At the PBEsol level, TlP [F-43m] (temperature: 300) (remark: without scattering by electrons; metallic, and in good metals electrons carry most of the heat; the lattice part leaves out scattering by electrons, so may be too high) shows a lattice thermal conductivity in its best direction at 300 K by the Boltzmann equation in PBEsol of 21.05 W/(m K), a mean lattice thermal conductivity with one isotope of each element at 300 K by the Boltzmann equation in PBEsol of 21.26 W/(m K), a lattice thermal conductivity along a at 300 K by the Boltzmann equation in PBEsol of 21.05 W/(m K), a lattice thermal conductivity along b at 300 K by the Boltzmann equation in PBEsol of 21.05 W/(m K) and a lattice thermal conductivity along c at 300 K by the Boltzmann equation in PBEsol of 21.05 W/(m K).
According to PBEsol, zincblende gallium phosphide [F-43m, No. 216] (temperature: 300) has a lattice thermal conductivity in its best direction at 300 K by the Boltzmann equation in PBEsol of 101.25 W/(m K), a mean lattice thermal conductivity with one isotope of each element at 300 K by the Boltzmann equation in PBEsol of 112.59 W/(m K), a share of the heat-carrying phonons' scattering that is by four-phonon collisions at 300 K by the Boltzmann equation in PBEsol of 20.1 %, a free path beyond which half of the heat is carried at 300 K by the Boltzmann equation in PBEsol of 776.1 nm, a lattice thermal conductivity along a at 300 K by the Boltzmann equation in PBEsol of 101.25 W/(m K) and a lattice thermal conductivity along b at 300 K by the Boltzmann equation in PBEsol of 101.25 W/(m K). In experiments on GaP (F-43m), the thermal conductivity is 0.77 W/(cm K), or 77 W/(m K) (cubic, 300 K).